Computed values

ZnO in F-43m | r2SCAN | unit cell volume (8 atoms) 94.03 Å³